DFT results

Crystal; Symmetry; Functional; Computed photodiode band gap [eV]
orthorhombic distrontium silicide; -; HSE06, with r2SCAN's spin-orbit correction; 0.82
barium tin sulfide BaSn3S4; Pm; HSE06, with r2SCAN's spin-orbit correction; 1.21
SiAsSe; Pnna; HSE06, with r2SCAN's spin-orbit correction; 2.60